We ran DFT (PBEsol) on Mg3AgZn2 in P4/mmm (remark: without LO-TO splitting) and found that its highest-frequency Γ mode without LO–TO splitting is 247 1/cm.